Computed values

According to r²SCAN, Ti5Ir [C2/m] (remark: the magnetic order is undecided) has a net moment per formula unit of 0.00 μB.
At the DFT-LDA level, Sc2Ru3Co [R-3m] shows a net moment per formula unit of 0.00 μB.
At the r²SCAN level, Mg3FeAl3Ge2 [P-62m] shows a net moment per formula unit of 0.00 μB.
According to r²SCAN, Ti4W2O [Fd-3m] has a net moment per formula unit of 0.00 μB.
At the r²SCAN level, Zr5FeBi3 [P-62m] shows a net moment per formula unit of 0.00 μB.
According to r2SCAN+U, La3CoO6 [Cmc2_1] has a net moment per formula unit of 4.0 μB.
According to r²SCAN, Hf2ZnSn2 [Immm] has a net moment per formula unit of 0.00 μB.
At the r2SCAN+rVV10 level, CaAl2Sb2 [R-3m] shows a net moment per formula unit of 0.00 μB.
According to r²SCAN, Ti3RuO8 [Immm] has a net moment per formula unit of 0.00 μB.
At the GGA-PBEsol level, Ce2S2Cl5 [Cmmm] (remark: another spin order may be lower) shows a net moment per formula unit of 0.93 μB.
According to r²SCAN, Mg2Hf(CN2)N2 [P-3m1] has a net moment per formula unit of 0.00 μB.
According to r²SCAN, EuCa [P4/mmm] (remark: not the ground state) has a net moment per formula unit of 8.05 μB.